First-principles data

Crystal, Space group, Theory, Phonon entropy S_ph(50 K) [J/(mol K)], Phonon entropy S_ph(100 K) [J/(mol K)], Phonon entropy S_ph(200 K) [J/(mol K)], Phonon entropy S_ph(298 K) [J/(mol K)], Phonon entropy S_ph(600 K) [J/(mol K)], Phonon entropy S_ph(1000 K) [J/(mol K)], measured
cubic MgCr₂Se₄, Fd3̄m, DFT-r2SCAN, 18.2, 65.8, 153.3, 215.6, 332.5, 420.7, -
Be2Ge2AsP3, C2, DFT-r2SCAN, 9.6, 40.8, 108.8, 167.2, 290.4, 388.8, -
monoclinic ReO₂F₃ (rhenium dioxide trifluoride), P2₁/c, r2SCAN+rVV10, 17.4, 45.0, 97.2, 138.0, 225.6, 297.6, -
AgCr2Se4, Fd-3m, DFT-r2SCAN, 29.4, 87.5, 182.7, 247.1, 365.4, 454.3, -
tetragonal LaRhIn₅, P4/mmm, DFT-r2SCAN, 47.6, 127.4, 235.2, 301.7, 422.1, 511.0, -
G-phase Hf₆Ni₁₆Si₇, -, DFT-r2SCAN, 44, 203, 531, 777, 1256, 1618, -
monoclinic Er₂CuB₄O₁₀, P2₁/c, DFT-r2SCAN, 10, 46, 133, 218, 432, 626, -
orthorhombic PNF₂, Cmc2₁, r2SCAN+rVV10, 14.0, 30.8, 58.4, 80.8, 133.2, 178.8, -
NiAs-type PtSn, P6₃/mmc, DFT-r2SCAN, 12.6, 34.4, 64.6, 83.8, 118.0, 143.4, -
rhombohedral Li₄TaNb₃O₁₂, R3, DFT-r2SCAN, 14, 66, 214, 350, 646, 888, -
cubic Ni₂TiO₄ (nickel orthotitanate), Fd3̄m, r2SCAN+U, 3.5, 21.7, 73.5, 120.4, 225.4, 310.1, -
hexagonal YCuSi, P6₃/mmc, DFT-r2SCAN, 7.2, 28.8, 66.9, 93.3, 143.4, 181.2, -
triclinic GaSe₂, P1̄, r2SCAN+rVV10, 19.2, 46.2, 87.3, 114.6, 165.3, 203.1, -
orthorhombic LiIn(CN₂)₂, Pbcn, DFT-r2SCAN, 9.6, 36.8, 96.0, 144.8, 250.4, 339.2, -
tetragonal TiCr₅Ga₂, P4̄m2, DFT-r2SCAN, 12.0, 61.6, 161.6, 232.8, 367.2, 468.0, -
rhombohedral Sr₃ZnNiO₆, R3̄c, r2SCAN+U, 13, 58, 157, 240, 410, 547, -
monoclinic Cs₂KFe(CN)₆ (dicesium potassium hexacyanoferrate(III)), P2₁/c, DFT-r2SCAN, 86, 189, 341, 453, 680, 861, -
rhombohedral Sc₂Zr₅O₁₃, R3, DFT-r2SCAN, 16, 72, 220, 354, 652, 896, -
orthorhombic KAgF₃ (potassium trifluoroargentate(II)), Pnma, DFT-r2SCAN, 19.0, 58.5, 122.0, 166.0, 249.0, 312.0, -
RbP4N7, Pnma, DFT-r2SCAN, 10, 36, 96, 155, 302, 437, -
Cu3VTe3Se, R3m, DFT-r2SCAN, 42.4, 113.6, 224.0, 297.6, 432.8, 533.6, -
monoclinic CuMg₅O₆, C2/m, DFT-r2SCAN, 2, 24, 102, 181, 361, 506, -
monoclinic Y₂ZnO₄, C2/m, DFT-r2SCAN, 11.2, 39.9, 102.2, 153.3, 261.8, 347.9, -
monoclinic TlHP₂O₇, P2₁/c, DFT-r2SCAN, 24, 65, 138, 198, 338, 460, -
orthorhombic Li₄TaN₃, Ibca, DFT-r2SCAN, 4.8, 20.8, 68.8, 117.6, 232.0, 328.0, -
tetragonal Cs₂HgO₂, I4/mmm, r2SCAN+rVV10, 49.5, 102.5, 170.0, 213.5, 296.0, 358.5, -
pyrochlore yttrium pyrogermanate (Y2Ge2O7), Fd3̄m, DFT-r2SCAN, 8, 36, 112, 184, 345, 478, -
K2Fe(SO4)F3, Pbcn, r2SCAN+U, 30, 88, 190, 267, 429, 561, -
CaMg3Si4O12, C2, DFT-r2SCAN, 8, 48, 164, 278, 548, 780, -
orthorhombic NdBr₃ (neodymium(III) bromide), Cmcm, r2SCAN+rVV10, 27.2, 71.6, 132.4, 170.8, 239.6, 290.4, standard entropy = 194.1 J/(mol K) (298.15 K)
Ba3Mn2O8, R-3m, r2SCAN+U, 40, 117, 246, 341, 538, 697, -
hexagonal KSnAs, P6₃mc, r2SCAN+rVV10, 20.7, 51.9, 96.3, 124.8, 176.1, 214.2, -